Ag1 As1 Ge1 Se3 in Cc was studied in r²SCAN, where its magnetic moment equals 0.0 μB per atom.

FePdB2 in Imma (spins ferromagnetic) was studied in PBEsol, where its magnetic moment equals 0.2 μB per atom.

Fe1 Si2 Ti2 in C2/m was studied in HSE06, where its calculated band gap equals 0.0 eV.

Within PBEsol, Cr1 Mo1 N2 in P4/mmm (P = 3 GPa) is found to have a change in volume of -0.948 %.